Compound	Symmetry	Method	Result
Ir2Y2Sr	I4/mmm	r2SCAN	interband ε2 at 3 eV 11; interband ε2 at 5 eV 8.4
Pd2Ir2La3Si4	Immm	r2SCAN	interband ε2 at 0.5 eV 44; interband ε2 at 0.75 eV 39; interband ε2 at 1 eV 29; interband ε2 at 1.25 eV 17; interband ε2 at 1.5 eV 16; interband ε2 at 2 eV 13
PdIr3Se8	C2/m	r2SCAN+rVV10	interband ε2 at 3 eV 12; interband ε2 at 5 eV 6.6
InY2LaC	P4/mmm	r2SCAN	interband ε2 at 3 eV 9.7; interband ε2 at 5 eV 7.4
PtOsNb6	Pm-3	r2SCAN	interband ε2 at 0.5 eV 98; interband ε2 at 0.75 eV 75; interband ε2 at 1 eV 64; interband ε2 at 1.25 eV 52; interband ε2 at 1.5 eV 49; interband ε2 at 2 eV 37
RhMgGe2	Cmcm	r2SCAN	interband ε2 at 3 eV 15; interband ε2 at 5 eV 10
Rh9MoSc2	P4/mmm	r2SCAN	interband ε2 at 0.5 eV 75; interband ε2 at 0.75 eV 63; interband ε2 at 1 eV 65; interband ε2 at 1.25 eV 61; interband ε2 at 1.5 eV 50; interband ε2 at 2 eV 36
Ag2AuIn	I4/mmm	r2SCAN	interband ε2 at 3 eV 3.0; interband ε2 at 5 eV 3.9
NbTa2Hf	Immm	r2SCAN	interband ε2 at 3 eV 13; interband ε2 at 5 eV 16
TaPt14Cu	P4/mmm	r2SCAN	interband ε2 at 0.5 eV 148; interband ε2 at 0.75 eV 89; interband ε2 at 1 eV 64; interband ε2 at 1.25 eV 44; interband ε2 at 1.5 eV 33; interband ε2 at 2 eV 32
AlPdMg5	P4/mmm	r2SCAN	interband ε2 at 3 eV 6.7; interband ε2 at 5 eV 2.0
Ca2Ag6P5	I4/mmm	r2SCAN	interband ε2 at 0.5 eV 12; interband ε2 at 0.75 eV 8.1; interband ε2 at 1 eV 11; interband ε2 at 1.25 eV 14; interband ε2 at 1.5 eV 12; interband ε2 at 2 eV 9.1